Computed values

Calculations on Zn2GeS4 (I-42m) with DFT-r2SCAN yield a rms displacement along one axis at 0 K (Zn) of 0.048 Å, a rms displacement along one axis at 0 K (Ge) of 0.041 Å and a rms displacement along one axis at 0 K (S) of 0.052 Å.
Calculations on ordered Ba0.5Sr1.5Sn (Pmc21) with DFT-r2SCAN yield a rms displacement along one axis at 0 K (Ba) of 0.045 Å, a rms displacement along one axis at 0 K (Sr) of 0.050 Å and a rms displacement along one axis at 0 K (Sn) of 0.044 Å.
With r²SCAN+rVV10, we obtain for Rb2Ba3Cu2Sb2S10 (C2/m) a rms displacement along one axis at 0 K (Rb) of 0.055 Å, a rms displacement along one axis at 0 K (Ba) of 0.043 Å, a rms displacement along one axis at 0 K (Cu) of 0.055 Å, a rms displacement along one axis at 0 K (Sb) of 0.041 Å and a rms displacement along one axis at 0 K (S) of 0.059 Å.
With r²SCAN+rVV10, we obtain for Tl5Hg2I4Br5 (I4/mcm) a rms displacement along one axis at 0 K (Tl) of 0.050 Å, a rms displacement along one axis at 0 K (Hg) of 0.048 Å, a rms displacement along one axis at 0 K (I) of 0.052 Å and a rms displacement along one axis at 0 K (Br) of 0.054 Å.
Calculations on KNaReH9 (Pnma) with DFT-r2SCAN yield a rms displacement along one axis at 0 K (K) of 0.066 Å, a rms displacement along one axis at 0 K (Na) of 0.076 Å, a rms displacement along one axis at 0 K (Re) of 0.038 Å and a rms displacement along one axis at 0 K (H) of 0.149 Å.
With DFT-r2SCAN, we obtain for FeNi3 (P63/mmc) a rms displacement along one axis at 0 K (Fe) of 0.040 Å and a rms displacement along one axis at 0 K (Ni) of 0.039 Å.
With r²SCAN+rVV10, we obtain for MgGaAlTe4 (I-4) a rms displacement along one axis at 0 K (Mg) of 0.063 Å, a rms displacement along one axis at 0 K (Ga) of 0.046 Å, a rms displacement along one axis at 0 K (Al) of 0.055 Å and a rms displacement along one axis at 0 K (Te) of 0.042 Å.
With DFT-r2SCAN, we obtain for Ti2AlN (P63/mmc) a rms displacement along one axis at 0 K (Ti) of 0.037 Å, a rms displacement along one axis at 0 K (Al) of 0.052 Å and a rms displacement along one axis at 0 K (N) of 0.049 Å.